Simulation summary

crystal & symmetry & functional & result \\
\hline
tetragonal IrCu$_{3}$ & I4/mmm & DFT-HSE06 & conventional cell volume (8 atoms) 100.0 Å³; volume per atom 12.50 Å³ \\
IrRhAl2 & Fm-3m & DFT-HSE06 & conventional cell volume 211.3 Å³; number of formula units Z 4 \\
monoclinic CuY$_{2}$O$_{2}$Br$_{3}$ & P2$_{1}$/m & r2SCAN+rVV10 & conventional cell volume 346.4 Å³; number of atoms in the cell 16 \\
In4GeS3 & I4/mmm & DFT-HSE06 & conventional cell volume 353.6 Å³; number of formula units Z 2 \\
rhombohedral ordered Mg$_{0.5}$Cd$_{0.5}$CoO$_{2}$ & R3m & PET-OMat-S (machine-learned potential) & conventional cell volume (hexagonal axes, 24 atoms) 320.7 Å³ \\
Ba2SrAs2 & P-3m1 & MACE-MPA-0 (machine-learned potential) & conventional cell volume (Z = 1) 185.5 Å³; volume per atom 37.11 Å³ \\
orthorhombic SnNi$_{4}$Nd & Cmmm & SevenNet-l3i5 (machine-learned potential) & conventional cell volume (Z = 2) 190.8 Å³ \\
orthorhombic strontium zincate & Cmcm & DFT-HSE06 & conventional cell volume (Z = 4) 221.5 Å³ \\
Be2CoBO3F3 & Cm & r2SCAN+U+rVV10 & conventional cell volume (Z = 2) 173.6 Å³ \\
cubic ScSrBaAsO$_{6}$ & F$\bar{4}$3m & DFT-HSE06 & conventional cell volume 493.3 Å³; number of formula units Z 4 \\
YCo3O6 & C2/m & DFT-r2SCAN & conventional cell volume (20 atoms) 214.6 Å³ \\
Sn2NbTe2 & I4/mmm & HSE06+D3(BJ) & conventional cell volume (Z = 2) 229.5 Å³; volume per atom 22.95 Å³ \\
tetragonal HfPbO$_{2}$S & P4/mmm & rev-vdW-DF2 & conventional cell volume 86.82 Å³; number of atoms in the cell 5 \\
Au3TaTe4 & P-43m & r2SCAN+rVV10 & conventional cell volume 239.7 Å³; number of formula units Z 1 \\
tetragonal RuCeAsO & P4/nmm & PET-OMat-S (machine-learned potential) & conventional cell volume (8 atoms) 136.1 Å³ \\
tetragonal RuTa & - & DFT-r2SCAN & conventional cell volume 31.40 Å³; number of formula units Z 1 \\